CaPt₂Al₅ (#71) by r²SCAN → states at the Fermi level per eV per atom of its element (Ca 3d) 0.21, states at the Fermi level per eV per atom of its element (Pt 5d) 0.15, states at the Fermi level per eV per atom of its element (Al 3p) 0.25
SrPd₃Ga₉ (#12) by r²SCAN → states at the Fermi level per eV per atom of its element (Sr 4d) 0.26, states at the Fermi level per eV per atom of its element (Pd 4d) 0.19, states at the Fermi level per eV per atom of its element (Ga 4s) 0.095, states at the Fermi level per eV per atom of its element (Ga 4p) 0.19
Ti6Ga2C (P4/mmm) by r²SCAN → states at the Fermi level per eV per atom of its element (Ti 3d) 0.93, states at the Fermi level per eV per atom of its element (Ga 4s) 0.009, states at the Fermi level per eV per atom of its element (Ga 4p) 0.18, states at the Fermi level per eV per atom of its element (C 2p) 0.077
Sc4SiSe2S (P2/m) by r²SCAN → states at the Fermi level per eV per atom of its element (Sc 3d) 0.65, states at the Fermi level per eV per atom of its element (Si 3p) 0.087, states at the Fermi level per eV per atom of its element (Se 4p) 0.067, states at the Fermi level per eV per atom of its element (S 3p) 0.041
V₃Ir₄Al₈ (#221) by r²SCAN → states at the Fermi level per eV per atom of its element (V 3d) 1.29, states at the Fermi level per eV per atom of its element (Ir 5d) 0.45, states at the Fermi level per eV per atom of its element (Al 3p) 0.20
GaHf₄S₈ (#166) by r²SCAN → states at the Fermi level per eV per atom of its element (Ga 4s) 0.030, states at the Fermi level per eV per atom of its element (Ga 4p) 0.042, states at the Fermi level per eV per atom of its element (Hf 5d) 0.74, states at the Fermi level per eV per atom of its element (S 3p) 0.092
Ti₃Ni₂Zn₃ (#189) by r²SCAN → states at the Fermi level per eV per atom of its element (Ti 3d) 1.17, states at the Fermi level per eV per atom of its element (Ni 3d) 0.32, states at the Fermi level per eV per atom of its element (Zn 3d) 0.016
Rh₃IrPt₂ (#123) by r²SCAN → states at the Fermi level per eV per atom of its element (Rh 4d) 1.27, states at the Fermi level per eV per atom of its element (Ir 5d) 0.99, states at the Fermi level per eV per atom of its element (Pt 5d) 0.89